Compound, Symmetry, Functional, Result
AlInGa6As8, I-42m, PET-MAD-S 1.6 (machine-learned potential), unit cell volume 751.7 Å³; number of atoms in the cell 32; volume per atom 23.49 Å³
Rh2CdSn3, Fmmm, PET-MAD-S 1.6 (machine-learned potential), unit cell volume (Z = 4) 515.8 Å³